DFT results

With r²SCAN with HSE06 band edges, we obtain for the interface between CoPt and a-SiO<sub>2</sub> (remark: a learned potential made the glass; doubtful) a hole barrier of 4.409 eV.